{"formula": "orthorhombic Zr₃GeO₈", "sg": "Pmmm, No. 47", "xc": "r2SCAN meta-GGA", "volume of the conventional unit cell (12 atoms) [Å³]": 145.1, "volume per atom [Å³]": 12.09}